First-principles data

We ran DFT-r2SCAN on the 193Ir Mössbauer spectrum of NbIrIn (P-62m) and found that its average Mössbauer isomer shift (IS) referenced to iridium metal is 0.08 mm/s. We ran DFT-r2SCAN on the 193Ir Mössbauer spectrum of Ti5Ir6In (Cmmm) and found that its average Mössbauer isomer shift (IS) referenced to iridium metal is 0.91 mm/s.